Y5Pd4In (space group #123) was studied in DFT (r2SCAN), where its volume of the unit cell equals 224.1 Å³ and its number of atoms in the cell equals 10.

YLuO3 (space group #194) was studied in PET-MAD-S 1.6 (machine-learned potential), where its volume of the unit cell (Z = 2) equals 145.7 Å³.

Ag2ZnRuO4 (space group #12) was studied in DFT (r2SCAN), where its volume of the unit cell (Z = 2) equals 204.2 Å³ and its volume per atom equals 12.76 Å³.

Within MACE-MPA-0 (machine-learned potential), MgCu3B (space group #38) is found to have a volume of the unit cell of 126.7 Å³ and a number of atoms in the cell of 10.

BiPdTe (space group #198) was studied in DFT (PBE), where its volume of the unit cell (12 atoms) equals 309.1 Å³.

Within r²SCAN+rVV10, AgTaSb2Te6 (space group #2) is found to have a volume of the unit cell (Z = 8) of 2377 Å³.

Within DFT (PBEsol), SrBa2PbTe4 (space group #10) is found to have a volume of the unit cell of 306.3 Å³ and a number of formula units Z of 1.

Within r²SCANh, Ca7Ag16BiSe16 (space group P-3m1) is found to have a volume of the unit cell (Z = 1) of 935.2 Å³ and a volume per atom of 23.38 Å³.

CrSI (space group #59) was studied in r²SCAN+rVV10, where its volume of the unit cell (6 atoms) equals 153.7 Å³ and its volume per atom equals 25.61 Å³.

Hf3ZrO8 (space group #115) was studied in SevenNet-0 (machine-learned potential), where its volume of the unit cell equals 136.6 Å³, its number of formula units Z equals 1 and its volume per atom equals 11.39 Å³.

Within DFT (PBE), UFe2SiC (space group Cmcm) is found to have a volume of the unit cell (20 atoms) of 258.8 Å³.

Within r²SCAN+rVV10, ZrHg (space group P4/mmm) is found to have a volume of the unit cell (Z = 1) of 42.08 Å³.

Ca2LaYGa4SiGe3 (space group Cm) was studied in hybrid DFT (HSE06), where its volume of the unit cell equals 541.9 Å³ and its number of atoms in the cell equals 24.

Within DFT (r2SCAN), Li7Sr4CuSi4O16 (space group #3) is found to have a volume of the unit cell (32 atoms) of 358.7 Å³.

Ta2GaC (space group #160) was studied in rev-vdW-DF2, where its volume of the unit cell (hexagonal axes) equals 169.9 Å³ and its number of formula units Z equals 3.

ScIn2Al2Sb5 (space group #160) was studied in DFT (PBEsol), where its volume of the unit cell (hexagonal axes, 60 atoms) equals 1949 Å³.